Computed values

[r2SCAN] InTiSe2 (space group R3m): Fermi-level DOS projected onto In 5s orbitals (per eV per In atom) = 0.086, Fermi-level DOS projected onto In 5p orbitals (per eV per In atom) = 0.55, Fermi-level DOS projected onto Ti 3d orbitals (per eV per Ti atom) = 1.36, Fermi-level DOS projected onto Se 4p orbitals (per eV per Se atom) = 0.10
[r2SCAN+rVV10] orthorhombic C4H10AuO2PSe2 (space group Iba2): average Au Bader charge = 0.02 e, average H Bader charge = 0.04 e, average C Bader charge = 0.20 e, average P Bader charge = 2.07 e, average O Bader charge = -1.36 e, average Se Bader charge = -0.29 e
[r2SCAN+rVV10] K2SrHgCl6 (space group R3): splitting of the top two valence bands = 0.00 eV
[optB88-vdW] NiAs-type TiAs, under 6 GPa pressure: volume = 17 Å3/atom
[r2SCAN+rVV10] monoclinic Zr2Te3 (space group C2/c): lightness (L*) = 67, a* value = -2, CIE b* = 1, chroma C* = 3
[r2SCAN+rVV10] BiInSe3 (space group R3m): volume = 27 Å3/atom
[r2SCAN] tetragonal SrAl4 (space group I4/mmm): crystallographic density D_x = 2.92 g/cc, signed distance to the hull of all other phases (positive above) = -68 meV/atom, atomisation energy per atom = 3.49 eV per atom, density of states at the Fermi level = 0.25 per eV per atom [lab value: density = 2.948 g/cm³ (X-ray density)]
[r2SCAN] SrCuSi (space group P63/mmc): unscreened free-carrier plasma energy ħω_p = 4.84 eV, smallest eigenvalue of the unscreened plasma frequency tensor = 0.99 eV, lowest plasmon frequency = 3.16 eV, extent of the optically clear region above the plasmon energy = 0.00 eV, localized surface plasmon resonance quality factor −ε_1/ε_2 at 633 nm = 0.74, solar absorptance of an opaque sample = 39 %
[r2SCANh] PbBiZrNbO7 (space group P41): calculated energy gap = 3.6 eV
[r2SCAN+rVV10] orthorhombic K3VTe2Se2 (space group Fmm2): number of 3p electrons per potassium atom in filled states = 6.0, occupied K 3p band centre relative to the VBM = -13.66 eV, number of 3d electrons per vanadium atom in filled states = 3.7, occupied V 3d band centre relative to the VBM = -2.03 eV, number of 5s electrons per tellurium atom in filled states = 1.8, occupied Te 5s band centre relative to the VBM = -9.94 eV
[PBEsol] L12 Fe3Ni (space group Pm-3m), (111) surface, 6.0 Å film: E_vac − E_F = 5.1 eV
[r2SCAN] cubic LaIn3 (space group Pm-3m), spin-orbit: if heavy: r2SCAN resistivity of a square wire of width 8 nm at 300 K, including any spin-orbit correction = 34.0 μΩ·cm, density × phonon-limited electrical resistivity at 300 K = 134.8 μΩ cm g/cm³
[SCAN+rVV10] NiSnSb (space group R-3m): near-Fermi-level density of states (DOS, window half-width ≈ 0.2 eV) = 0.489 states/eV per atom
[r2SCAN+rVV10] orthorhombic CsGdHgSe3 (space group Cmcm): number of 5p electrons per cesium atom in filled states = 6.0, occupied Cs 5p band centre relative to the VBM = -8.04 eV, number of 5d electrons per gadolinium atom in filled states = 1.9, number of 4f electrons per gadolinium atom in filled states = 7.1, occupied Gd 4f band centre relative to the VBM = -4.59 eV, number of 5d electrons per mercury atom in filled states = 9.9
[r2SCAN+U] monoclinic Li6Ni3Fe5CrO15 (space group C2/c): B_0 = 159 GPa
[r2SCAN] orthorhombic LaAlN2 (space group Pna21): ε_∞ (r2SCAN) = 6.32